| compound | symmetry | system | functional | remark | result |
|---|---|---|---|---|---|
| orthorhombic Co1 Cu1 Ge1 S4 | Imma, orthorhombic | - | r²SCAN | - | Cu root mean square displacement (1D RMSD) at 298 K 0.091 angstrom; Co root mean square displacement (1D RMSD) at 298 K 0.062 angstrom; Ge root mean square displacement (1D RMSD) at 298 K 0.074 angstrom; S root mean square displacement (1D RMSD) at 298 K 0.070 angstrom |
| As$_{44}$Ge$_{26}$Te$_{21}$Se$_{9}$ glass | - | - | r²SCAN+rVV10 | a learned potential made the glass | density (d) 5.056 g/cm3; Young's modulus E 29.519 GPa; average coordination number Z 2.973; mean bond distance 2.529 angstrom; energy of formation ΔE$_{f}$ 0.060 eV/atom |
| rhombohedral In6 O12 Te1 | R$\bar{3}$, rhombohedral | Sb$_{\mathrm{Te}}$ center | r²SCAN with HSE06 band edges | - | ZPL energy for electron capture by the 0 charge state 1.97 eV; relaxation energy for electron capture in charge state 0 1.03 eV; average phonon energy ⟨ħω⟩ for electron trapping at a defect of charge 0 48 meV; S (Huang–Rhys, lower bound) for e⁻ capture at q = 0 21.4; classical barrier for nonradiative electron capture in the 0 charge state 0.21 eV; emission peak energy for radiative electron capture in charge state 0 0.94 eV |
| BiFe2OsO8 | Cmmm | - | r²SCAN+U | - | N(E$_{F}$) 0.14 per eV per atom |
| trigonal O14 Rb3 V5 | P31m, trigonal | (2$\bar{1}$$\bar{1}$1) surface | r²SCAN | - | specific surface energy 0.61 J/m2 |
| stephanite (Ag$_{5}$SbS$_{4}$) | - | - | r²SCAN | without LO-TO splitting | highest phonon wavenumber at q = 0 (without LO–TO splitting) 345 1/cm |
| Nb(110)/C(110) (diamond structure) interface | - | - | r²SCAN+rVV10 | - | metal–substrate distance 1.85 angstrom |
| tetragonal ordered CuGa$_{0.5}$Al$_{0.5}$Se$_{2}$ | I$\bar{4}$2m, tetragonal | Mg$_{\mathrm{Ga}}$ center, under the most favorable growth conditions for the defect | r²SCAN with HSE06 band edges | further charges may be stable | formation energy ΔE$_{f}$ with the Fermi level at the center of the bandgap 0.00 eV |
| tetragonal Ga2 Sn1 Te1 | I$\bar{4}$2d, tetragonal | holes | HSE06+SOC | - | maximum power factor divided by relaxation time at 300 K 5.7 ×10¹⁰ W/(m K² s); maximum power factor divided by relaxation time at 600 K 20 ×10¹⁰ W/(m K² s); maximum power factor divided by relaxation time at 900 K 40 ×10¹⁰ W/(m K² s) |
| LaPd6Bi | P4/mmm | Sn substituting for Bi, 1 in 4 | BLYP | doubtful: it includes the strain energy of another functional's geometry | ΔE$_{sub}$ -0.91 eV |
| Ag dissolved in Al at 450 K | - | - | r²SCAN | - | GB segregation free energy -0.223 eV; minimum segregation energy -0.273 eV; solute relaxation volume 1.89 Å³ |
| tetragonal Al1 Mg1 Sn2 Sr1 | I$\bar{4}$m2, tetragonal | - | r²SCAN | - | mean Sr Bader volume 21.6 Å³; mean Mg Bader volume 7.2 Å³; mean Al Bader volume 20.6 Å³; mean Sn Bader volume 43.0 Å³ |